DFT results

| Compound | Symmetry | Theory | K0 [GPa] |
|---|---|---|---|
| SnAl2Ti5 | I4/mmm, no. 139 | DFT-r2SCAN | 116 |